Calculated properties

Crystal; Symmetry; Theory; Result
rhombohedral Cu5Ge; R32; r2SCAN; "volume of the conventional unit cell (hexagonal axes, 18 atoms) 216.1 Å³; volume per atom 12.01 Å³"
orthorhombic Ca2Ga2O5; Ima2; HSE06; unit cell volume (36 atoms) 435.6 Å³
Na5LiSb2; P4/mmm; PET-OMat-S+D3(BJ) (machine-learned potential); "cell volume V 191.6 Å³; number of formula units Z 1"
monoclinic Ba3Sr9Bi4I6Br6; C2; HSE06; "cell volume 2458 Å³; number of formula units Z 2"
CaGeO3 wollastonite; P-1; r2SCANh; "unit cell volume 431.7 Å³; number of atoms in the cell 30; volume per atom 14.39 Å³"
orthorhombic SrCaPt2Cd; Imm2; PBEsol; "unit-cell volume 230.4 Å³; number of formula units Z 2"
orthorhombic TaWGe2Si2; Amm2; MACE-MPA-0 (machine-learned potential); "cell volume V 176.7 Å³; number of atoms in the cell 12"
orthorhombic Ti2O3; Immm; vdW-DF3-opt2; "cell volume 104.8 Å³; number of atoms in the cell 10"
tetragonal K2MoBr6; P4/mnc; r2SCAN+rVV10; "unit cell volume 544.0 Å³; number of formula units Z 2; volume per atom 30.22 Å³"
tetragonal Ni4BPb; P4/mmm; HSE06; "conventional cell volume 76.50 Å³; number of atoms in the cell 6"
monoclinic K2TeSe3; P21/c; r2SCAN+rVV10; "volume of the conventional unit cell 828.0 Å³; number of formula units Z 4"
TaPd2Ni; P4/mmm; PET-OMat-S (machine-learned potential); conventional cell volume (Z = 1) 58.57 Å³